Computed values

Q: What does r²SCAN+U give for orthorhombic samarium orthochromite?
A: The principal EFG component V$_{zz}$ at the Cr site is 0.58 ×10²¹ V/m², the (V$_{xx}$ − V$_{yy}$)/V$_{zz}$ at the Cr site is 0.88, the absolute value of the nuclear quadrupole coupling constant of chromium is 2.10 MHz and the frequency of the uppermost Cr NQR line is 1.18 MHz.

Task: estimate the HSE06 result for Zn4STe3 (Cm).
Answer: mean atomic volume 26.6 A^3/atom

Task: estimate the rSCAN result for YAu$_3$P (P4mm, No. 99).
Answer: DOS within ~0.2 eV of E$_F$ 0.311 states/eV per atom

Q: What does r2SCAN give for CsCaP$_3$O$_9$ (Pnma, No. 62) (temp. 300 K)?
A: The cutoff frequency for 50% of the phonon heat transport in 100 nm grains is 39 cm⁻¹.